{"compound": "MnPtCuGa", "space_group": "F4̄3m", "method": "r2SCAN", "reflectance (λ = 450 nm) [%]": 35, "reflectance (λ = 550 nm) [%]": 48, "reflectance (λ = 633 nm) [%]": 50, "reflectance (λ = 650 nm) [%]": 52}
{"compound": "Zr₆NiAu₂", "space_group": "P6̄2m", "method": "r2SCAN", "reflectance (λ = 450 nm) [%]": 53, "reflectance (λ = 550 nm) [%]": 60, "reflectance (λ = 633 nm) [%]": 55, "reflectance (λ = 650 nm) [%]": 55}
{"compound": "La₂Al₃Si₄", "space_group": "Cmce", "method": "r2SCAN", "reflectance (λ = 450 nm) [%]": 62, "reflectance (λ = 550 nm) [%]": 61, "reflectance (λ = 633 nm) [%]": 63, "reflectance (λ = 650 nm) [%]": 63}
{"compound": "Hf₂CAs", "space_group": "R3m", "method": "r2SCAN", "reflectance (λ = 450 nm) [%]": 42, "reflectance (λ = 550 nm) [%]": 40, "reflectance (λ = 633 nm) [%]": 38, "reflectance (λ = 650 nm) [%]": 39}